B3LYP run on KTlH2I4 in I422 (remark: without LO-TO splitting) finished: top zone-centre optical mode = 644 cm^-1
DFT (r2SCAN) run on calcium fluorotitanate in R-3 (remark: without LO-TO splitting) finished: top zone-centre optical mode = 645 cm^-1
r²SCAN+rVV10 and r²SCAN run on SrIn2Se2S2 in Cccm finished: mean polar LO phonon energy = 28 meV
hybrid DFT (HSE06) run on CsAlP2S7 in C2 finished: theoretical band-gap energy = 3.69 eV
DFT (r2SCAN) run on Pd8AgSn2 in Immm, 119Sn Mössbauer spectrum finished: isomeric shift of Sn referred to CaSnO3 or SnO2 = 1.52 mm/s, nuclear quadrupole splitting of Sn = -0.18 mm/s, principal EFG component V_zz at the Sn site = 2.12 ×10²¹ V/m², EFG asymmetry parameter η at the Sn site = 0.30
r²SCAN+rVV10 shifted to the HSE06 gap run on LaGaSe2 in Pm finished: zero-frequency electronic refractive index = 3.34, high-frequency relative permittivity = 11.2, index of refraction at 589 nm = 4.31, Δn (long-wavelength limit) = 0.336, refractive-index anisotropy at 589 nm = 0.746, energy at which direct absorption first reaches 1 per micrometre = 1.72 eV
DFT (r2SCAN) run on YCoGa2 in Pnma finished: principal EFG component V_zz at the Ga site = 7.03 ×10²¹ V/m², EFG asymmetry parameter η at the Ga site = 0.68, Ga quadrupolar coupling constant C_Q (absolute value) = 29.1 MHz, frequency of the uppermost Ga NQR line = 15.6 MHz
DFT (r2SCAN) run on La3Cu2Si4 in C2/m finished: lanthanum 5d density of states at the Fermi energy per eV per lanthanum atom = 0.94, lanthanum 4f density of states at the Fermi energy per eV per lanthanum atom = 0.057, copper 3d density of states at the Fermi energy per eV per copper atom = 0.098, silicon 3p density of states at the Fermi energy per eV per silicon atom = 0.17
hybrid DFT (HSE06) run on Sr8Ag(001) slab in I4/mmm, t_film = 8.8 Å (remark: doubtful: it includes the strain energy of another functional's geometry) finished: surface energy γ = 0.31 J m⁻²
r²SCAN+rVV10 run on chalcopyrite silver aluminum ditelluride, neutral vacancy on the Te sublattice, Te-rich regime finished: formation energy without structural relaxation = 4.06 eV, change in total magnetic moment = 0.0 μ_B
DFT (r2SCAN) run on KYBeF6 in P21/m, at 300 K finished: median heat-carrier speed = 2.1 km/s
r²SCAN + spin-orbit coupling run on Ti7Sn3O20 in Cmmm, free holes finished: largest ratio of power factor to scattering time at 300 K with a thermopower of at least 100 μV/K in magnitude = 4.5 ×10¹⁰ W/(m K² s)
the study of a defect in HSE06 (with r²SCAN+rVV10's lattice and size correction) run on MoS2 in P63/mmc, Fe on Mo's site finished: HSE06 defect acceptor level above the VBM = 0.64 eV, deepest defect energy level above the VBM or below the CBM, whichever is closer (DFT-HSE06) = 0.64 eV
r²SCAN+U run on SrMnTeO6 in P312, at 300 K finished: frequency at 50% cumulative lattice thermal conductivity for 100 nm grains = 90 cm^-1, frequency at 90% cumulative lattice thermal conductivity for 100 nm grains = 304 cm^-1
r²SCAN + spin-orbit coupling run on LaInTe2 in Amm2 (remark: The undoped crystal's own electrons and holes change the coefficient by 10 μV/K or more up to 10¹⁹ per cm³ at 600 K and up to 10²⁰ at 900 K, and the second set's often at heavier doping and lower temperature too. Those values, of which some even have their sign reversed, hang on the gap, and on giving electrons and holes the same relaxation time. r2SCAN usually makes a gap too narrow. HSE06 gives these bands a gap of 0.41 eV) finished: intrinsic S at T = 300 K (DOS scattering model) = -191 μV K⁻¹, intrinsic S at T = 600 K (DOS scattering model) = -53 μV K⁻¹, intrinsic S at T = 900 K (DOS scattering model) = 9 μV K⁻¹
SCAN run on Ru3Ni3GeSi5 in P4mm (remark: doubtful: it includes the strain energy of another functional's geometry) finished: ΔH_f = -0.43 eV per atom